{"compound": "trigonal Ga3PSb2", "space_group": "P3m1", "method": "r²SCAN", "DOS within ~0.2 eV of E_F [states/eV per atom]": 0.030}
{"compound": "NbGeAs", "space_group": "P4/nmm", "method": "HISS+SOC", "DOS within ~0.2 eV of E_F [states/eV per atom]": 0.196}